With DFT (r2SCAN), we obtain for intermetallic LiHg₃ [P6₃/mmc, #194] a N(E_F) with SOC of 0.28 per eV per atom. Calculations on Ba3CoRu2O9 [Cmcm] with r2SCAN+U yield an rms vibrational amplitude of barium along a single axis at T = 298 K of 0.084 Å, an rms vibrational amplitude of cobalt along a single axis at T = 298 K of 0.070 Å, an rms vibrational amplitude of ruthenium along a single axis at T = 298 K of 0.061 Å and an rms vibrational amplitude of oxygen along a single axis at T = 298 K of 0.090 Å. With DFT (r2SCAN), we obtain for the cesium lithium beryllium hydride CsLiBeH₄ [P2₁/m, #11] a m_e* (DOS) of 2.3 m_e, an effective conduction band density of states (300 K) of 8.8e+19 cm^-3, an energy distance from the lowest conduction band to the next of 0.32 eV, an effective mass of holes of 1.9 m_e, a valence band DOS mass of 3.7 m_e and an effective density of states in the valence band at room temperature of 1.8e+20 cm^-3. With DFT (r2SCAN), we obtain for Hg1 S1 Se1 Zn1 [I2₁2₁2₁, #24] an ε_∞ (r2SCAN) of 7.99. Calculations on cubic cadmium fluoride (111) with a cubic Co₂MnSi(111) overlayer with r2SCAN+rVV10 yield a minimum distance across the interface d_min of 1.99 Å and an interface dipole (ID) of -0.645 eV. With r2SCAN+U+rVV10, we obtain for Cl7 Fe1 Se1 [P1, #1] a stiffness matrix element C11 of 22.9 GPa, a stiffness matrix element C12 of 9.0 GPa, a stiffness matrix element C13 of 7.2 GPa, a stiffness matrix element C22 of 21.8 GPa, a stiffness matrix element C23 of 7.5 GPa and a stiffness matrix element C33 of 22.5 GPa. Calculations on the bismuth aluminum selenide BiAlSe [P2₁/m, #11] (calculated at 600 K) with r2SCAN+rVV10 yield a median phonon mean free path for heat conduction of 11 nm, a median group velocity of heat-carrying phonons of 1.5 km s⁻¹ and a median phonon lifetime (heat-carrying modes) of 9.6 ps. Calculations on Ir2Co8Ni [C2/m] with r2SCAN+rVV10 yield a magnetization M of 1.6 μB/atom. With DFT (r2SCAN), we obtain for the (001) facet of lithium niobium oxide Li₄NbO₄ [I4/m, #87] (Li₄NbO₄-terminated, with Li₄NbO₄ beneath) an outward displacement of the outermost Nb atoms relative to the slab centre of -0.04 Å, an outward displacement of the outermost O atoms relative to the slab centre of 0.07 Å and an outward displacement of the outermost Li atoms relative to the slab centre of 0.00 Å. Calculations on a C-site vacancy (VC) in C₉H₈O₄S [P1̄, #2] (atomic position 2i: 0.36, 1.0, 0.68) with r2SCAN+rVV10 with HSE06 band edges (remark: further charges may be stable) yield a (0/-2) thermodynamic transition level below the conduction band edge of 2.28 eV. With DFT (r2SCAN), we obtain for Ba1 Bi1 O6 Sb1 Sr1 [P1̄, #2] a modulus of rigidity of 57.0 GPa, a modulus of elasticity of 150 GPa, a Poisson's ratio ν of 0.31, a mass per unit volume of 7.09 g/cm^3, a bulk modulus (K) of 133 GPa and a universal anisotropy index (5G_V/G_R + K_V/K_R − 6) of 0.22. Calculations on the F–vacancy complex (FO–VTi) in anatase titanium dioxide [I4₁/amd, #141] with DFT (r2SCAN) yield a metastable (-1/-2) thermodynamic transition level above the valence band edge of 1.23 eV and a metastable (-2/-3) thermodynamic transition level above the valence band edge of 0.28 eV.